* BGa₂AlN₄ (space group P4̄2m, No. 111): PET-OMat-S (machine-learned potential) lowest optical phonon at the zone centre (negative if imaginary) 192.4 cm⁻¹, mean lattice thermal conductivity at 300 K 69.04 W/(m K), lattice thermal conductivity across the c axis at 300 K 74.46 W/(m K), lattice thermal conductivity along the c axis at 300 K 58.21 W/(m K), mean lattice thermal conductivity at 300 K with a single isotope of each element 74.12 W/(m K)
* YCoNi2B2 (space group Cmmm): PBE density 7.15 g/cm³, energy above competing phases 42 meV/atom, cohesive energy 5.69 eV/atom, states at Fermi level 0.38 per eV per atom